First-principles data

formula	symmetry	theory	bulk modulus [GPa]
anti-Ruddlesden-Popper Ca4Sb2O	-	r2SCAN+rVV10	55
TiAuIn2	P4/mmm, No. 123	r²SCAN	97